DFT results

When Hf4W (I4/m, #87) is calculated with r2SCAN (remark: without LO-TO splitting), the highest phonon wavenumber at q = 0 (without LO–TO splitting) is 160 cm-1.
We ran PET-OMAD-S (machine-learned potential) on Ta2NbSn2 (P4/mbm, #127) (remark: without LO-TO splitting) and found that its highest phonon wavenumber at q = 0 (without LO–TO splitting) is 253 cm-1.
When Hf3N4 (trihafnium tetranitride) (R-3m, #166) is calculated with r2SCAN (remark: without LO-TO splitting), the highest phonon wavenumber at q = 0 (without LO–TO splitting) is 722 cm-1.
We ran r2SCAN on Cu2In (Cmcm, #63) (under 4 GPa pressure) (remark: without LO-TO splitting) and found that its highest phonon wavenumber at q = 0 (without LO–TO splitting) is 225 cm-1.